We ran HSE06 with spin-orbit coupling where it matters, at 300 K on AgCu3Al4Te8 [P1] and found that its m*_DOS,h (HSE06) is 0.51 m₀.